{"formula": "CeNi₅B₂", "sg": "Immm, no. 71", "xc": "r2SCAN", "net moment per formula unit [μB]": 0.00}
{"formula": "Ba₇Cu₈PdSi₁₆O₄₈", "sg": "Cm, no. 8", "xc": "HSE06", "remark": "the magnetic order is undecided", "total magnetic moment [μB per formula unit]": 0.00}
{"formula": "Li₂MgH₄", "sg": "Cmmm, no. 65", "xc": "r2SCAN", "magnetic moment per formula unit [μB]": 0.00}
{"formula": "KNi₅SiAs₂", "sg": "P4/mmm, no. 123", "xc": "r2SCAN", "magnetic moment [μB per formula unit]": 0.00}
{"formula": "MgCdZn2Te4", "sg": "I-42m", "xc": "r2SCAN+rVV10", "magnetic moment [μB per formula unit]": 0.00}
{"formula": "BaPbO₂", "sg": "Cc, no. 9", "xc": "r2SCAN+rVV10", "magnetic moment per formula unit [μB]": 0.00}
{"formula": "Cs₄AuF", "sg": "Cmcm, no. 63", "xc": "r2SCAN", "magnetic moment [μB per formula unit]": 0.61}
{"formula": "CaNi₂Zn₃", "sg": "P6/mmm, no. 191", "xc": "r2SCAN", "magnetic moment [μB per formula unit]": 0.00}
{"formula": "BaZnGe", "sg": "P-6m2, no. 187", "xc": "r2SCAN", "magnetic moment [μB per formula unit]": 0.00}
{"formula": "Fe₅Sn", "sg": "P-3m1, no. 164", "xc": "HSE06", "total spin moment [μB/formula unit]": 13.90}
{"formula": "Hf₂MnO₃", "sg": "P-62c, no. 190", "xc": "r2SCAN", "remark": "another spin order may be lower", "net magnetic moment [μB/formula unit]": 3.15}
{"formula": "FeCr₃S₆", "sg": "I4₁/amd, no. 141", "xc": "r2SCAN", "magnetic moment per formula unit [μB]": 4.0}
{"formula": "Mn₃Ni₁₂Zn", "sg": "P4/mmm, no. 123", "xc": "r2SCAN", "total spin moment [μB/formula unit]": 17.75}
{"formula": "KBi₂VO₆", "sg": "Cc, no. 9", "xc": "r2SCAN+rVV10", "total magnetic moment per formula unit [μ_B]": 0.00}
{"formula": "Cu5Co7", "sg": "P3m1", "xc": "optB86b-vdW", "remark": "another spin order may be lower", "net moment [μB/formula unit]": 10.85}
{"formula": "NaZnP", "sg": "Pnma, no. 62", "xc": "HSE06+D3", "magnetic moment [μB/formula unit]": 0.00}
{"formula": "Sr₈Ir₄CoCu₃", "sg": "R3m, no. 160", "xc": "LDA", "remark": "another spin order may be lower", "total magnetic moment [μB per formula unit]": 1.26}
{"formula": "Hf2GaC", "sg": "P63/mmc", "xc": "r2SCAN", "total spin moment [μB per formula unit]": 0.00}
{"formula": "tetragonal FeTe", "sg": "P4/nmm", "xc": "LDA", "remark": "other calculations of this phase find no net moment", "magnetic moment [μB/formula unit]": 1.94}
{"formula": "CeCu₂Sn₂", "sg": "I4/mmm, no. 139", "xc": "LDA", "remark": "another spin order may be lower", "total magnetic moment [μB/formula unit]": 0.69}
{"formula": "Ti₂TaC₃", "sg": "P-3m1, no. 164", "xc": "r2SCAN", "total spin moment [μB per formula unit]": 0.00}
{"formula": "AgNiF₄", "sg": "Cmmm, no. 65", "xc": "LDA", "magnetic moment per formula unit [μB]": 1.24}
{"formula": "lithium thiogallate (LiGaS₂)", "sg": "I-42d, no. 122", "xc": "r2SCAN", "total spin moment [μB/formula unit]": 0.00}
{"formula": "CoC₂N₂SeS", "sg": "Cm, no. 8", "xc": "r2SCAN", "remark": "another spin order may be lower", "net magnetic moment [μB per formula unit]": 3.00}
{"formula": "K₂Fe₂Si₂O₇", "sg": "P-31m, no. 162", "xc": "PBE+U", "remark": "another spin order may be lower", "magnetic moment [μB per formula unit]": 8.00}
{"formula": "CrAs", "sg": "Pnma", "xc": "LDA", "remark": "in its own antiferromagnetic order", "total magnetic moment per formula unit [μB]": 0.00}
{"formula": "TaV₃Al₁₂", "sg": "P4₂/mnm, no. 136", "xc": "PBEsol", "magnetic moment [μB per formula unit]": 0.00}
{"formula": "KNi₂F₈", "sg": "P-1, no. 2", "xc": "r2SCAN+rVV10", "total spin moment per formula unit [μB]": 3.00}
{"formula": "VZn3", "sg": "Cmcm", "xc": "LDA", "remark": "another spin order may be lower", "magnetic moment per formula unit [μB]": 0.58}
{"formula": "YNbCo₂Ge₂Si₂", "sg": "Immm, no. 71", "xc": "r2SCAN", "total magnetic moment [μB per formula unit]": 0.00}
{"formula": "CuZrS₂", "sg": "P3m1, no. 156", "xc": "r2SCAN", "total spin moment [μB/formula unit]": 0.00}
{"formula": "V2Mo2SeTe7", "sg": "P3m1", "xc": "r2SCAN+rVV10", "remark": "another spin order may be lower", "net moment [μB/formula unit]": 1.96}